First-principles data

gold boride (Au$_4$B) in R-3m, biaxial ε$_∥$ = -2.4%, (0001) plane by DFT-PBEsol => mean density of states in a window of roughly ±0.2 eV centred on E$_F$ 0.376 states/eV per atom, strain energy 9.879 meV/atom, mean in-plane stress σ$_∥$ (positive = tensile) -4.205 GPa
Cr$_5$Al$_2$CN$_2$ in R-3m by DFT-HSE06 (remark: not the ground state) => mean density of states in a window of roughly ±0.2 eV centred on E$_F$ 0.229 states/eV per atom, near-E$_F$ spin polarization -33.51 %, largest local spin magnetic moment μ$_{spin}$ 2.586 Bohr magnetons
MoPt$_5$ intermetallic in P-62m by DFT-PBEsol => mean density of states in a window of roughly ±0.2 eV centred on E$_F$ 1.184 states/eV per atom, Hill shear modulus 76.82 GPa, aggregate Young's modulus Y (VRH) 212.2 GPa, second-order elastic constant C$_{11}$ 445.6 GPa, second-order elastic constant C$_{12}$ 219.4 GPa, second-order elastic constant C$_{13}$ 222.7 GPa
CoPd$_2$Ni$_6$ intermetallic in C2/m by WC => mean density of states in a window of roughly ±0.2 eV centred on E$_F$ 1.383 states/eV per atom, near-E$_F$ spin polarization -77.82 %, largest local spin magnetic moment μ$_{spin}$ 1.882 Bohr magnetons
titanium molybdenum lead carbide (TiMoPbC) in P6$_3$mc by mTASK => mean density of states in a window of roughly ±0.2 eV centred on E$_F$ 0.317 states/eV per atom
GeIn$_2$Te$_4$ in R-3m by r²SCAN+SOC => mean density of states in a window of roughly ±0.2 eV centred on E$_F$ 0.194 states/eV per atom
Ni in R-3m by WC => mean density of states in a window of roughly ±0.2 eV centred on E$_F$ 1.760 states/eV per atom, mean Fermi speed 2.213 10⁵ m/s, near-E$_F$ spin polarization -81.04 %, largest local spin magnetic moment μ$_{spin}$ 0.689 Bohr magnetons; vs measured: Ni (fcc, Fm-3m): ordered moment 0.6 μB (for Ni, 0 K, neutron diffraction)
Mn$_3$Ga$_2$Al intermetallic in Cmmm by HISS => mean density of states in a window of roughly ±0.2 eV centred on E$_F$ 0.242 states/eV per atom, near-E$_F$ spin polarization -17.71 %, largest local spin magnetic moment μ$_{spin}$ 4.017 Bohr magnetons
tungsten vanadium carbide (W$_3$VC$_4$) in Amm2 by r²SCAN+SOC => mean density of states in a window of roughly ±0.2 eV centred on E$_F$ 0.437 states/eV per atom
rhodium arsenide (RhAs) in P6$_3$/mmc, at the lattice parameters of CoAs by rSCAN => mean density of states in a window of roughly ±0.2 eV centred on E$_F$ 0.407 states/eV per atom, mean Fermi speed 7.929 10⁵ m/s
LuPt$_2$Al$_3$ intermetallic in P6/mmm by DFT-PBEsol => mean density of states in a window of roughly ±0.2 eV centred on E$_F$ 0.395 states/eV per atom, Hill shear modulus 75.76 GPa, aggregate Young's modulus Y (VRH) 193.5 GPa, second-order elastic constant C$_{11}$ 220.7 GPa, second-order elastic constant C$_{12}$ 89.12 GPa, second-order elastic constant C$_{13}$ 94.14 GPa
MnFe$_3$CoNi$_3$ intermetallic in Imm2, at the lattice parameters of MnFe$_3$PtNi$_3$ by optPBE-vdW => mean density of states in a window of roughly ±0.2 eV centred on E$_F$ 1.262 states/eV per atom, near-E$_F$ spin polarization -17.21 %, largest local spin magnetic moment μ$_{spin}$ 2.786 Bohr magnetons
calcium tin antimonide (CaSn$_2$Sb) in P4/mmm, biaxial ε$_∥$ = -4.5%, (001) plane by DFT-r2SCAN => mean density of states in a window of roughly ±0.2 eV centred on E$_F$ 0.458 states/eV per atom, mean in-plane stress σ$_∥$ (positive = tensile) -2.943 GPa
RhCu$_5$ intermetallic in C2/m, (010)-oriented surface, slab thickness = 3.6 Å by r²SCAN+SOC => mean density of states in a window of roughly ±0.2 eV centred on E$_F$ 0.589 states/eV per atom
TaNi intermetallic in P4/mmm by DFT-HSE06 => mean density of states in a window of roughly ±0.2 eV centred on E$_F$ 0.675 states/eV per atom, mean Fermi speed 5.793 10⁵ m/s
AgYAl in P63/mmc by DFT-PBEsol => mean density of states in a window of roughly ±0.2 eV centred on E$_F$ 0.620 states/eV per atom, Hill shear modulus 45.89 GPa, aggregate Young's modulus Y (VRH) 115.5 GPa, second-order elastic constant C$_{11}$ 170.4 GPa, second-order elastic constant C$_{12}$ 57.47 GPa, second-order elastic constant C$_{13}$ 53.39 GPa
Sr$_2$Ga$_3$ intermetallic in Cmcm, (001)-oriented surface, slab thickness = 10.8 Å by DFT-r2SCAN => mean density of states in a window of roughly ±0.2 eV centred on E$_F$ 0.558 states/eV per atom
CrB-type NbB by DFT-HSE06 => mean density of states in a window of roughly ±0.2 eV centred on E$_F$ 0.199 states/eV per atom, mean Fermi speed 6.570 10⁵ m/s
TlGe$_2$Sb in I-42d by DFT-r2SCAN => mean density of states in a window of roughly ±0.2 eV centred on E$_F$ 0.077 states/eV per atom
orthorhombic HfNbW₂C₄ in Cmmm by DFT-r2SCAN => mean density of states in a window of roughly ±0.2 eV centred on E$_F$ 0.331 states/eV per atom
TaWCSe2 in P3m1 by HSE06+D3(BJ) => mean density of states in a window of roughly ±0.2 eV centred on E$_F$ 0.254 states/eV per atom, Hill shear modulus 69.13 GPa, aggregate Young's modulus Y (VRH) 168.3 GPa, second-order elastic constant C$_{11}$ 272.6 GPa, second-order elastic constant C$_{12}$ 80.75 GPa, second-order elastic constant C$_{13}$ 36.06 GPa
Ba2Au in I4/mcm, (100) surface, 7.8 Å film by HSEsol => mean density of states in a window of roughly ±0.2 eV centred on E$_F$ 0.663 states/eV per atom
vanadium manganese cobalt silicide (V$_2$Mn$_3$CoSi$_2$) in R3m, (11-20)-oriented surface, slab thickness = 5.9 Å by DFT-r2SCAN (remark: doubtful) => mean density of states in a window of roughly ±0.2 eV centred on E$_F$ 0.551 states/eV per atom, near-E$_F$ spin polarization -36.88 %, largest local spin magnetic moment μ$_{spin}$ 3.257 Bohr magnetons
HgCu$_4$ intermetallic in I4/m, +2% strain applied along the [110] axis by r²SCAN+SOC => mean density of states in a window of roughly ±0.2 eV centred on E$_F$ 0.275 states/eV per atom